Calculated properties

ZnCo3Sc2 in P6_3/mmc was studied in r2SCAN meta-GGA, where its electronic density of states at the Fermi level N(EF) equals 0.55 per eV per atom. Within DFT (PBEsol), CoBaLiH6 in F-43m is found to have a me* of 0.89 m_e. Within r2SCAN meta-GGA, Mn2TaTi in P4/mmm is found to have an interband imaginary permittivity ε″ at 0.5 eV of 29, an interband imaginary permittivity ε″ at 0.75 eV of 26, an interband imaginary permittivity ε″ at 1 eV of 11, an interband imaginary permittivity ε″ at 1.25 eV of 13, an interband imaginary permittivity ε″ at 1.5 eV of 17 and an interband imaginary permittivity ε″ at 2 eV of 25. Within HISS, Ga2Au2CaSr in P-3m1 is found to have a density of electronic states g(E) within roughly 0.2 eV on either side of the Fermi level of 0.415 states/eV per atom. B2 rhodium aluminide was studied in RPA on RPBE's orbitals, for r2SCAN's lowest face, where its surface energy γ (RPA) equals 2.16 J/m2. Ta5Nb5Mn2 in Pmmm (1 + 1 superlattice) was studied in DFT (PBEsol), where its volume per atom equals 16 Å³/atom. Holes in BiGeF5 in P1 was studied in HSE06+SOC, where its maximum PF/τ at 300 K equals 8.1 ×10¹⁰ W/(m K² s), its maximum PF/τ at 600 K equals 11 ×10¹⁰ W/(m K² s) and its maximum PF/τ at 900 K equals 12 ×10¹⁰ W/(m K² s). InCa2SbAs in P2_1/m was studied in r2SCAN+rVV10, where its As 4p projected DOS at the Fermi level (states/eV per As atom) equals 0.027. Holes in KAuSe2 in P4/mbm was studied in r2SCAN+SOC (remark: The undoped crystal's own electrons and holes change the coefficient by 10 μV/K or more up to 10¹⁹ per cm³ at 900 K, and the second set's often at heavier doping and lower temperature too. Those values, of which some even have their sign reversed, hang on the gap, and on giving electrons and holes the same relaxation time. r2SCAN usually makes a gap too narrow. HSE06 gives these bands a gap of 1.60 eV), where its Seebeck coefficient at 900 K and a carrier concentration of 1e+18 cm⁻³ equals -35 uV/K, its Seebeck coefficient at 900 K and a carrier concentration of 1e+19 cm⁻³ equals 501 uV/K, its Seebeck coefficient at 900 K and a carrier concentration of 1e+20 cm⁻³ equals 350 uV/K and its Seebeck coefficient at 900 K and a carrier concentration of 1e+21 cm⁻³ equals 174 uV/K. Be6OsFe8Si9 in Cmmm was studied in r2SCAN meta-GGA, where its volume per atom equals 10 Å³/atom. In experiments on RbAu (CsCl type, Pm-3m), the density is 6.78 g/cm³. rubidium auride (RbAu) in F-43m was studied in HSE06+D3, where its calculated smallest direct band-gap energy Eg,dir equals 3.40 eV, its calculated band gap with SOC equals 3.33 eV, its mass per unit volume equals 4.18 g/cc and its decomposition energy (negative if stable) equals 334 meV per atom. Within r2SCAN meta-GGA, Ta3GdO9 in C2/m (T = 300 K) is found to have a κph of 4.6 W/m·K, an isotopically pure lattice thermal conductivity of 4.6 W/m·K, a κph with boundary scattering for 100 nm grains of 3.4 W/m·K, a phonon thermal diffusivity of 1.7 mm²/s, a heat capacity at constant volume (Cv) of 2.67 MJ/(m³ K) and a heat-capacity-weighted mean anharmonic linewidth relative to frequency (%) of 2.6.